First-principles data

| Crystal | Symmetry | Theory | Result |
|---|---|---|---|
| Ti2NiAs (titanium nickel arsenide) | R3m | GGA-PBE | unit cell volume (hexagonal axes) 191.9 Å³; number of atoms in the cell 12 |
| intermetallic V3Cr2Ga | P4/mmm | r²SCAN | unit cell volume (6 atoms) 79.86 Å³ |
| intermetallic W5Mo7 | P2/m | r²SCAN | unit cell volume 189.7 Å³; number of atoms in the cell 12 |
| C2Ge3Sn3 | R3m | r²SCAN | unit cell volume (hexagonal axes, 24 atoms) 466.5 Å³; volume per atom 19.44 Å³ |
| AgLaOSe | P4/nmm | r²SCAN | unit cell volume 160.6 Å³; number of formula units Z 2 |
| intermetallic NaSr4 | P6_3/mmc | r²SCAN | unit cell volume 538.5 Å³; number of atoms in the cell 10 |
| Y3TiO6 (yttrium titanium oxide) | P-62m | GGA-PBEsol | unit cell volume 168.0 Å³; number of atoms in the cell 10; volume per atom 16.80 Å³ |
| AgTa3V2O13 (silver tantalum vanadium oxide) | P1 | r2SCAN+rVV10 | unit cell volume (Z = 1) 275.5 Å³ |
| Li3Sc5Se8 (lithium scandium selenide) | R-3m | r2SCAN+rVV10 | unit cell volume (hexagonal axes) 960.5 Å³; number of formula units Z 3 |
| intermetallic MoMnFeZn | F-43m | GGA-PBEsol | unit cell volume (16 atoms) 194.8 Å³; volume per atom 12.17 Å³ |
| CaC2-type C2Lu | - | PET-MAD (a learned potential that was trained on r2SCAN), at its own relaxed structure and not DFT's | unit cell volume (6 atoms) 76.62 Å³ |
| Mg4Rh5Ge (magnesium rhodium germanide) | P4/mmm | r²SCAN | unit cell volume 145.0 Å³; number of atoms in the cell 10 |
| MoNi20Zn2B6 | Imm2 | r²SCAN | unit cell volume 569.6 Å³; number of atoms in the cell 58; volume per atom 9.820 Å³ |
| Sr2MnVO6 | P4/mmm | SevenNet-l3i5 (machine-learned potential) | unit cell volume 120.2 Å³; number of formula units Z 1; volume per atom 12.02 Å³ |
| Pb2SSe | P4/mmm | GGA-PBE | unit cell volume 114.0 Å³; number of atoms in the cell 4; volume per atom 28.49 Å³ |
| HfZr3O8 (hafnium zirconium oxide) | Cm | GGA-PBEsol | unit cell volume 349.5 Å³; number of formula units Z 2; volume per atom 14.56 Å³ |